{"compound": "NiSO4", "space_group": "Pmn2_1, orthorhombic", "system": "600 K", "method": "r²SCAN+U", "cutoff frequency for 50% of the phonon heat transport in 100 nm grains [cm-1]": 91, "cutoff frequency for 90% of the phonon heat transport in 100 nm grains [cm-1]": 200}
{"compound": "Zr3NiO", "space_group": "Cmcm", "system": "at 600 K", "method": "DFT (r2SCAN)", "cutoff frequency for 50% of the phonon heat transport in 100 nm grains [cm-1]": 81, "cutoff frequency for 90% of the phonon heat transport in 100 nm grains [cm-1]": 155}